With r2SCAN meta-GGA, we obtain for intermetallic CsLi2Bi (Pmmn) a volume of 33.8 Å³/atom.